{"compound": "NbSe2H", "space_group": "R3m", "method": "rVV10", "unit-cell volume (hexagonal axes, 12 atoms) [Å³]": 209.1}
{"compound": "orthorhombic CaAu2SiSe4", "space_group": "I222, No. 23", "method": "MS0", "volume of the unit cell (16 atoms) [Å³]": 440.1}